DFT results

According to r2SCAN with HSE06 band edges, the point defect V$_{\mathrm{S}}$ in HfSc$_{2}$Ag$_{2}$S$_{6}$ [P-31m] (remark: further charges may be stable; The perfect crystal gains by a distortion that a defect or a carrier set off in another calculation, so it is probably unstable at 0 K, and these numbers are for the undistorted form) has a (0/+2) level relative to the valence band maximum of 0.89 eV and a (0/+2) level's depth below the conduction band minimum of 0.97 eV. According to PBEsol, InCu$_{4}$La [F-43m] has a softest optical mode frequency at q = 0 (negative if unstable) of 103.9 cm⁻¹. According to an independent-particle absorption spectrum (r2SCAN, shifted to HSE06's gap), NbRbO$_{3}$ [P4mm] has a theoretical energy of the absorption threshold above the fundamental gap of 0.88 eV, a Δn at 589 nm of 0.155 and an index of refraction at 589 nm of 2.25. At the r2SCAN level, NiWP$_{2}$ [P6$_{3}$/mmc] (remark: without LO-TO splitting) shows an ω$_{max}$(Γ) of 385 cm⁻¹.